Simulation summary

crystal, symmetry, method, cell volume per atom [Å^3/atom]
ordered Zr0.25Ti0.75O2, Cm, MACE-MPA-0 (machine-learned potential), 13.1